Computed values

Q: What does DFT (r2SCAN) give for MgLu$_3$N in Pm$\bar{3}$m, No. 221?
A: The cell volume V is 105.5 Å³ and the number of formula units Z is 1.

Task: estimate the DFT (r2SCAN) result for LiMg2AlTe4 in I-4.
Answer: unit cell volume (16 atoms) 509.0 Å³ and volume per atom 31.81 Å³

Q: What does DFT (r2SCAN) give for TiFePt6 in P4/mmm?
A: The unit cell volume (8 atoms) is 118.8 Å³.

Task: estimate the SCAN result for InGa$_2$As$_2$Sb in P3m1, No. 156.
Answer: volume of the unit cell 159.4 Å³ and number of atoms in the cell 6

Task: estimate the DFT (LDA) result for MoB in P$\bar{6}$m2, No. 187.
Answer: cell volume V 21.82 Å³ and number of atoms in the cell 2

Q: What does BLYP give for CuMnO$_2$ in C2/m, No. 12?
A: The unit cell volume (Z = 2) is 99.60 Å³ and the volume per atom is 12.45 Å³.

Q: What does PET-OMAD-S (machine-learned potential) give for La$_2$O$_3$ in R$\bar{3}$c, No. 167?
A: The conventional cell volume (hexagonal axes, Z = 6) is 539.5 Å³.

Q: What does hybrid DFT (HSE06) give for CsTa3O6(SeO3)2 in P-3m1?
A: The volume of the unit cell is 289.1 Å³, the number of atoms in the cell is 18 and the volume per atom is 16.06 Å³.

Q: What does r²SCAN+rVV10 give for PdPtAl2 in P4/mmm?
A: The volume of the unit cell (Z = 1) is 56.76 Å³.

Task: estimate the rev-vdW-DF2 result for dimorphite (As$_4$S$_3$).
Answer: cell volume (28 atoms) 735.8 Å³

Task: estimate the DFT-PBE result for CrTiCN in Pmmm, No. 47.
Answer: volume of the unit cell (4 atoms) 37.75 Å³ and volume per atom 9.437 Å³

Q: What does MACE-MPA-0+D3(BJ) (machine-learned potential) give for Li$_3$NbO$_4$ in I$\bar{4}$2m, No. 121?
A: The cell volume is 183.1 Å³ and the number of formula units Z is 2.

Task: estimate the r²SCAN+U result for AlMo$_2$(BO$_3$)$_3$ in P$\bar{3}$, No. 147.
Answer: cell volume 281.4 Å³ and number of atoms in the cell 30

Q: What does DFT (r2SCAN) give for LiAg$_2$Al in Fm$\bar{3}$m, No. 225?
A: The unit cell volume is 248.3 Å³, the number of formula units Z is 4 and the volume per atom is 15.52 Å³.

Task: estimate the EAM (force field) result for PtPdNi$_2$ in C2/m, No. 12.
Answer: cell volume V 102.7 Å³ and number of atoms in the cell 8

Q: What does DFT-PBEsol give for LaPdGaAl$_2$ in Imm2, No. 44?
A: The unit cell volume is 198.5 Å³, the number of formula units Z is 2 and the volume per atom is 19.85 Å³.

Task: estimate the DFT (r2SCAN) result for Sn$_2$CO$_6$ in C222, No. 21.
Answer: volume of the unit cell 294.7 Å³ and number of formula units Z 2

Task: estimate the DFT (r2SCAN) result for Mn$_2$AuAl in F$\bar{4}$3m, No. 216.
Answer: cell volume V (Z = 4) 244.0 Å³

Task: estimate the DFT (r2SCAN) result for W$_2$Re$_2$AlSi$_7$ in Imm2, No. 44.
Answer: cell volume V 319.4 Å³ and number of atoms in the cell 24

Q: What does SevenNet-0 (machine-learned potential) give for PbCaTiSnO$_6$ in I$\bar{4}$, No. 82?
A: The volume of the unit cell (Z = 2) is 254.5 Å³.

Q: What does hybrid DFT (HSE06) give for AlGaS$_2$Se in Cm, No. 8?
A: The unit cell volume (Z = 2) is 230.7 Å³.

Q: What does DFT-PBEsol give for Na$_5$Al$_3$F$_{14}$ in P4/mnc, No. 128?
A: The unit cell volume (Z = 2) is 515.2 Å³.

Q: What does DFT (r2SCAN) give for CaAgAu$_2$Zn$_2$ in P$\bar{3}$m1, No. 164?
A: The cell volume is 114.7 Å³ and the number of formula units Z is 1.

Task: estimate the DFT (LDA) result for In$_2$Al$_5$P$_4$As$_3$ in R3m, No. 160.
Answer: unit-cell volume (hexagonal axes, Z = 3) 938.1 Å³ and volume per atom 22.34 Å³